Simulation summary

[r²SCAN] LaBO3 in Cmcm: electron mass (along c) = 2.2 m_e, electron mass (along a) = 6.5 m_e, electron mass (along b) = 10 m_e
[r²SCAN + spin-orbit coupling] Tl2SnS3 in #12: valence spin splitting = 0.00 meV, valence spin splitting coefficient α = 0.00 eV Å, conduction spin splitting = 0.00 meV, conduction spin splitting coefficient α = 0.00 eV Å
[r²SCAN+rVV10 with HSE06 band edges] monolayer PtSTe stacked on monolayer InSe (remark: this method failed a lab check: barrier for holes): hole barrier from the lower sheet into the upper = -1.446 eV
[r²SCAN] La3AlO6 in #36: elastic constant (C11) = 195 GPa, elastic constant (C12) = 73.5 GPa, elastic constant (C13) = 92.0 GPa, elastic constant (C22) = 189 GPa, elastic constant (C23) = 93.7 GPa, elastic constant (C33) = 234 GPa